Compound & Symmetry & Case & Theory & Remark & Result & measured \\
\hline
PtPdNi2Si2 & P4mm & - & SCAN & - & formation energy -0.7 eV/atom & - \\
Y4Ni2Ag5 & P2/m & - & DFT-r2SCAN & - & incompressibility 75 GPa & - \\
Ag2WO4 & Pnn2 & - & PET-OMATPES (a learned potential that was trained on r²SCAN), at its own relaxed structure and not DFT's & in space group Pnnm & formation energy -1.4 eV/atom & Ag2WO4 (phase not stated): formation enthalpy -221.2 kcal/mol (298 K) \\
cubic CdF2 & - & - & AFQMC on cohesion (with the RPA's size correction) & - & E_coh (AFQMC) 3.43 eV/atom; relative correlation contribution to the cohesive energy 32 % & cohesive energy 3.32 eV per atom (heats of formation) \\
paraelectric hexagonal YMnO3 & - & - & r²SCAN+U & - & Curie–Weiss temperature -23 K & YMnO3 (hexagonal, P63cm): Curie-Weiss temperature -602 K (single crystal, after strong-gravity treatment at 400 C, SQUID magnetometry) \\
GaAlNP & R3m & - & DFT-PBEsol & - & lowest q = 0 optical phonon frequency ν_opt (minus sign if imaginary) 115.2 1/cm & - \\
Sr3BiMnO6 & P2_1/c & - & r²SCAN+U & - & principal EFG component V_zz at the Bi site -51.2 ×10²¹ V/m²; quadrupole asymmetry parameter for bismuth 0.14; magnitude of the Bi quadrupole coupling constant 523 MHz; highest ν_NQR(Bi) 87.0 MHz; principal EFG component V_zz at the Mn site -1.08 ×10²¹ V/m²; quadrupole asymmetry parameter for manganese 0.30 & - \\
NiPtBi3 & P2_1/m & under uniaxial strain of -0.75% in the [001] direction & HSE12s & - & calculated band gap 0.0 eV & - \\
La2Au3In5 & Cmc2_1 & - & DFT-r2SCAN & - & formation energy -0.7 eV/atom & - \\
ZnWN2(0001) surface & P3m1 & - & DFT-r2SCAN & may be polar & surface energy per unit area 1.6 J m⁻² & - \\
Ru5CuGa6 & Immm & - & DFT-r2SCAN & - & volume-specific absorption cross-section σ_abs/V of a small sphere in H₂O (400–700 nm) 16 μm²/μm³; volume-specific absorption cross-section σ_abs/V of a small sphere in H₂O (700–1350 nm) 7.2 μm²/μm³ & - \\
Rh2S3 & Pbcn & - & SCAN & - & formation energy -0.6 eV/atom & formation enthalpy -262.8 kJ/mol, or -0.5447 eV/atom (298 K) \\
ZnAl2Se4 & I-4 & - & DFT-r2SCAN & - & frequency of the strongest Raman-active phonon 140 1/cm; strongest Raman peak area as % of total spectral area 69; differential Raman cross section per unit volume of the strongest line 1200 ×10⁻⁹ per cm per sr; total Raman efficiency S_tot 1700 ×10⁻⁹ per cm per sr; mean ε_∞ 5.64 & - \\
MgFe4B4 & P4_2/n & - & DFT-r2SCAN & - & minimum B–B interatomic distance 1.71 angstrom; minimum Fe–B interatomic distance 1.99 angstrom; minimum Mg–B interatomic distance 2.56 angstrom & - \\
SrPdBN & P4/nmm & - & DFT-r2SCAN & - & imaginary part of the dielectric constant due to interband transitions at 0.5 eV 18; imaginary part of the dielectric constant due to interband transitions at 0.75 eV 42; imaginary part of the dielectric constant due to interband transitions at 1 eV 11; imaginary part of the dielectric constant due to interband transitions at 1.25 eV 6.2; imaginary part of the dielectric constant due to interband transitions at 1.5 eV 5.1; imaginary part of the dielectric constant due to interband transitions at 2 eV 5.9 & - \\
AgBC4P4 & P-43m & - & DFT-r2SCAN & doubtful & hole effective mass (harmonic mean over directions) 2.209 m_0 & - \\
Y6Pt2Te3S & C2/m & - & r²SCAN+rVV10 & - & shear modulus G 33.8 GPa; modulus of elasticity 87.5 GPa; transverse contraction ratio 0.30; density 7.00 g/cm^3; bulk modulus B 71.3 GPa; universal elastic anisotropy index 0.64 & - \\
Zn7V3O12(SO4)(OH)3 & P6_3mc & - & DFT-r2SCAN & - & m_h* (ab plane) 1.4 m_0; m_h* along c 3.6 m_0 & - \\
Si3Ge2Sn & I-4m2 & under uniaxial strain of -2.4% in the [001] direction & PET-MAD-S 1.6 (machine-learned potential) & - & lowest q = 0 optical phonon frequency ν_opt (minus sign if imaginary) 69.61 1/cm; mean κ_lat (T = 300 K) 26.39 W/mK; lattice thermal conductivity perpendicular to the c axis at room temperature 31.97 W/mK; average κ_L at room temperature (isotopically pure) 29.14 W/mK & - \\
MoP4 & C2/c & - & DFT-r2SCAN & - & single-crystal elastic constant C44 69.6 GPa; single-crystal elastic constant C55 85.4 GPa; single-crystal elastic constant C66 163 GPa; single-crystal elastic constant C15 17.0 GPa; single-crystal elastic constant C25 -12.0 GPa; single-crystal elastic constant C35 28.4 GPa & - \\
W5Mo7 & P2/m & - & DFT-r2SCAN & - & reflectivity at 450 nm 57 %; reflectivity at 550 nm 57 %; reflectivity at 633 nm 58 %; reflectivity at 650 nm 58 % & - \\
CuPtRhS4 & Imma & - & DFT-r2SCAN & - & Cu a-axis RMS displacement at 298 K 0.104 angstrom; b-axis RMS displacement of Cu at 298 K 0.091 angstrom; root mean square atomic displacement (Cu, ∥ c, 298 K) 0.097 angstrom; Pt a-axis RMS displacement at 298 K 0.062 angstrom; b-axis RMS displacement of Pt at 298 K 0.057 angstrom; root mean square atomic displacement (Pt, ∥ c, 298 K) 0.061 angstrom & - \\
Sr2CoTeO6 & P2_1/c & - & r²SCAN+U, without spin-orbit coupling, over all directions & - & CBM effective mass 0.44 m_0 & - \\
PrN(100) (Fm-3m) deposited on ZnTe(110) (F-43m) & - & - & r²SCAN+rVV10 & - & separation work 0.579 J m⁻²; smallest cross-interface atomic separation 1.96 angstrom; interfacial dipole shift -1.99 eV & - \\